First-principles data

Crystal	Symmetry	Theory	Result
ClHfI5Tl2	I4mm, tetragonal	r2SCAN+SOC	valence-band spin splitting 0.00 meV; valence-band spin-splitting coefficient α 0.08 eV Å; conduction-band spin splitting 0.00 meV
C15H13ClN2S	P-1	r2SCAN+SOC	valence-band spin splitting 0.00 meV; valence-band spin-splitting coefficient α 0.00 eV Å; conduction-band spin splitting 0.00 meV; CB spin-splitting coefficient α 0.00 eV Å
α-I3InO9	-	r2SCAN+SOC	valence-band spin splitting 2 meV; conduction-band spin splitting 7 meV; CB spin-splitting coefficient α 0.17 eV Å
AcF6In	Fm-3m, cubic	r2SCAN+SOC	valence-band spin splitting 0.00 meV; valence-band spin-splitting coefficient α 0.00 eV Å; conduction-band spin splitting 0.00 meV; CB spin-splitting coefficient α 0.00 eV Å
Mg2Te3	C2/c, monoclinic	r2SCAN+SOC	valence-band spin splitting 0.00 meV; valence-band spin-splitting coefficient α 0.00 eV Å; conduction-band spin splitting 0.00 meV; CB spin-splitting coefficient α 0.00 eV Å
BeF2H6N2	P2_1/c, monoclinic	r2SCAN+SOC	valence-band spin splitting 0.00 meV; valence-band spin-splitting coefficient α 0.00 eV Å; conduction-band spin splitting 0.00 meV; CB spin-splitting coefficient α 0.00 eV Å
Cl3Cs8F3O	R-3m, rhombohedral	r2SCAN+SOC	valence-band spin splitting 0.00 meV; valence-band spin-splitting coefficient α 0.00 eV Å; conduction-band spin splitting 0.00 meV; CB spin-splitting coefficient α 0.00 eV Å
Ba3Bi2O8	R-3m, rhombohedral	r2SCAN+SOC	valence-band spin splitting 0.00 meV; valence-band spin-splitting coefficient α 0.00 eV Å; conduction-band spin splitting 0.00 meV; CB spin-splitting coefficient α 0.00 eV Å
MoSe6W2	P3m1, trigonal	r2SCAN+SOC	valence-band spin splitting 0.00 meV; conduction-band spin splitting 21 meV
CdK2O6Pt2	C2/m, monoclinic	r2SCAN+SOC	valence-band spin splitting 0.00 meV; valence-band spin-splitting coefficient α 0.00 eV Å; conduction-band spin splitting 0.00 meV; CB spin-splitting coefficient α 0.00 eV Å
AsCuKRb	P2_1/m, monoclinic	r2SCAN+SOC	valence-band spin splitting 0.00 meV; valence-band spin-splitting coefficient α 0.00 eV Å; conduction-band spin splitting 0.00 meV; CB spin-splitting coefficient α 0.00 eV Å
AcBeF6K	P2_1/m, monoclinic	r2SCAN+SOC	valence-band spin splitting 0.00 meV; valence-band spin-splitting coefficient α 0.00 eV Å; conduction-band spin splitting 0.00 meV; CB spin-splitting coefficient α 0.00 eV Å
Au2CeK2Se4	C2/m, monoclinic	r2SCAN+SOC	valence-band spin splitting 0.00 meV; valence-band spin-splitting coefficient α 0.00 eV Å; conduction-band spin splitting 0.00 meV; CB spin-splitting coefficient α 0.00 eV Å
Na2Bi5AuO11	P4/mbm	r2SCAN+SOC	valence-band spin splitting 0.00 meV; valence-band spin-splitting coefficient α 0.00 eV Å; conduction-band spin splitting 0.00 meV; CB spin-splitting coefficient α 0.00 eV Å
C4H9N7	P21/m	r2SCAN+SOC	valence-band spin splitting 0.00 meV; valence-band spin-splitting coefficient α 0.00 eV Å; conduction-band spin splitting 0.00 meV; CB spin-splitting coefficient α 0.00 eV Å
Cs2Li2ThSe4	C2/m	r2SCAN+SOC	valence-band spin splitting 0.00 meV; valence-band spin-splitting coefficient α 0.00 eV Å; conduction-band spin splitting 0.00 meV; CB spin-splitting coefficient α 0.00 eV Å
Al2MgO4	R3m, rhombohedral	r2SCAN+SOC	valence-band spin splitting 0.00 meV; conduction-band spin splitting 0.00 meV
CaCuLaTe3	Cmcm, orthorhombic	r2SCAN+SOC	valence-band spin splitting 0.00 meV; valence-band spin-splitting coefficient α 0.00 eV Å; conduction-band spin splitting 0.00 meV; CB spin-splitting coefficient α 0.00 eV Å
CdBeSe2	P-4m2	r2SCAN+SOC	valence-band spin splitting 0.00 meV; conduction-band spin splitting 0.00 meV; CB spin-splitting coefficient α 0.06 eV Å
AsNbO4	Pnna, orthorhombic	r2SCAN+SOC	valence-band spin splitting 0.00 meV; valence-band spin-splitting coefficient α 0.00 eV Å; conduction-band spin splitting 0.00 meV; CB spin-splitting coefficient α 0.00 eV Å
CuHfInSSe2	Cmcm, orthorhombic	r2SCAN+SOC	valence-band spin splitting 0.00 meV; valence-band spin-splitting coefficient α 0.00 eV Å; conduction-band spin splitting 0.00 meV; CB spin-splitting coefficient α 0.00 eV Å
N3Rb3Tc	P2_1/c, monoclinic	r2SCAN+SOC	valence-band spin splitting 0.00 meV; valence-band spin-splitting coefficient α 0.00 eV Å; conduction-band spin splitting 0.00 meV; CB spin-splitting coefficient α 0.00 eV Å
FK2O3Ta	I4mm, tetragonal	r2SCAN+SOC	valence-band spin splitting 0.00 meV; conduction-band spin splitting 0.00 meV
Br6PaTl	C2/m, monoclinic	r2SCAN+SOC	valence-band spin splitting 0.00 meV; valence-band spin-splitting coefficient α 0.00 eV Å; conduction-band spin splitting 0.00 meV; CB spin-splitting coefficient α 0.00 eV Å